Calculated properties

At the HSE level, NiVO4 (C2/m) shows a computed E$_{gap}$ of 1.53 eV.